Computed values

Compound, Space group, Method, Result
Al₂CTe, I4̄2d, r2SCAN meta-GGA, "rms displacement at 298 K (Al, c) 0.079 Å; rms displacement at 298 K (Al, perpendicular to c) 0.078 Å; rms displacement at 298 K (C, c) 0.072 Å; rms displacement at 298 K (C, perpendicular to c) 0.075 Å; rms displacement at 298 K (Te, c) 0.079 Å; rms displacement at 298 K (Te, perpendicular to c) 0.072 Å"
Br₈CdMn₃, R3̄m, r²SCAN+U+rVV10, "rms displacement at 298 K (Cd, c) 0.179 Å; rms displacement at 298 K (Cd, perpendicular to c) 0.124 Å; rms displacement at 298 K (Mn, c) 0.165 Å; rms displacement at 298 K (Mn, perpendicular to c) 0.124 Å; rms displacement at 298 K (Br, c) 0.137 Å; rms displacement at 298 K (Br, perpendicular to c) 0.130 Å"
Ba₆SSe₂Te₃, C2/m, r²SCAN+rVV10, "rms displacement at 298 K (Se, a) 0.111 Å; rms displacement at 298 K (Se, b) 0.107 Å; rms displacement at 298 K (Se, c) 0.109 Å; rms displacement at 298 K (S, a) 0.113 Å; rms displacement at 298 K (S, b) 0.114 Å; rms displacement at 298 K (S, c) 0.115 Å"
NH₄In(C₂O₄)₂·2H₂O, P6₂22, r²SCAN+rVV10, "rms displacement at 298 K (C, c) 0.134 Å; rms displacement at 298 K (C, perpendicular to c) 0.124 Å; rms displacement at 298 K (O, c) 0.188 Å; rms displacement at 298 K (O, perpendicular to c) 0.147 Å"
IrSSn, P2₁/c, r2SCAN meta-GGA, "rms displacement at 298 K (Sn, a) 0.069 Å; rms displacement at 298 K (Sn, b) 0.066 Å; rms displacement at 298 K (Sn, c) 0.065 Å; rms displacement at 298 K (Ir, a) 0.062 Å; rms displacement at 298 K (Ir, b) 0.058 Å; rms displacement at 298 K (Ir, c) 0.061 Å"
Mn3(AsO4)2, P21/c, r²SCAN+U, "rms displacement at 298 K (O, a) 0.106 Å; rms displacement at 298 K (O, b) 0.106 Å; rms displacement at 298 K (O, c) 0.105 Å"
Ca₂N₃Nb, Cmc2₁, r2SCAN meta-GGA, "rms displacement at 298 K (Ca, a) 0.083 Å; rms displacement at 298 K (Ca, b) 0.081 Å; rms displacement at 298 K (Ca, c) 0.084 Å; rms displacement at 298 K (Nb, a) 0.067 Å; rms displacement at 298 K (Nb, b) 0.060 Å; rms displacement at 298 K (Nb, c) 0.078 Å"
Sc₂S₃ (discandium trisulfide), Pnma, r2SCAN meta-GGA, "rms displacement at 298 K (Sc, a) 0.082 Å; rms displacement at 298 K (Sc, b) 0.107 Å; rms displacement at 298 K (Sc, c) 0.095 Å; rms displacement at 298 K (S, a) 0.086 Å; rms displacement at 298 K (S, b) 0.107 Å; rms displacement at 298 K (S, c) 0.093 Å"
Er₃NdS₆, P2₁/m, r2SCAN meta-GGA, "rms displacement at 298 K (Nd, a) 0.082 Å; rms displacement at 298 K (Nd, b) 0.075 Å; rms displacement at 298 K (Nd, c) 0.083 Å; rms displacement at 298 K (Er, a) 0.088 Å; rms displacement at 298 K (Er, b) 0.081 Å; rms displacement at 298 K (Er, c) 0.083 Å"
Ba₂FFeO₃, P4/nmm, r²SCAN+U, "rms displacement at 298 K (F, c) 0.117 Å; rms displacement at 298 K (F, perpendicular to c) 0.135 Å"
FeO₈P₂Zn, P2₁/m, r²SCAN+U, "rms displacement at 298 K (Zn, a) 0.101 Å; rms displacement at 298 K (Zn, b) 0.092 Å; rms displacement at 298 K (Zn, c) 0.093 Å; rms displacement at 298 K (Fe, a) 0.083 Å; rms displacement at 298 K (Fe, b) 0.077 Å; rms displacement at 298 K (Fe, c) 0.080 Å"
Na4La3CeS8, R-3m, r²SCAN+rVV10, "rms displacement at 298 K (S, c) 0.103 Å; rms displacement at 298 K (S, perpendicular to c) 0.097 Å"
LaMn₂NSi, Cmcm, r2SCAN meta-GGA, "rms displacement at 298 K (Si, a) 0.071 Å; rms displacement at 298 K (Si, b) 0.074 Å; rms displacement at 298 K (Si, c) 0.079 Å; rms displacement at 298 K (N, a) 0.089 Å; rms displacement at 298 K (N, b) 0.071 Å; rms displacement at 298 K (N, c) 0.083 Å"
atacamite (dicopper chloride trihydroxide), -, r2SCAN meta-GGA, "rms displacement at 298 K (Cu, a) 0.096 Å; rms displacement at 298 K (Cu, b) 0.092 Å; rms displacement at 298 K (Cu, c) 0.104 Å; rms displacement at 298 K (O, a) 0.102 Å; rms displacement at 298 K (O, b) 0.093 Å; rms displacement at 298 K (O, c) 0.112 Å"
Cu₂In₂S₆Si, Cc, r2SCAN meta-GGA, "rms displacement at 298 K (Si, a) 0.086 Å; rms displacement at 298 K (Si, b) 0.089 Å; rms displacement at 298 K (Si, c) 0.086 Å; rms displacement at 298 K (S, a) 0.104 Å; rms displacement at 298 K (S, b) 0.107 Å; rms displacement at 298 K (S, c) 0.106 Å"
Ba₂O₅Re, Pnma, r2SCAN meta-GGA, "rms displacement at 298 K (O, a) 0.107 Å; rms displacement at 298 K (O, b) 0.112 Å; rms displacement at 298 K (O, c) 0.105 Å"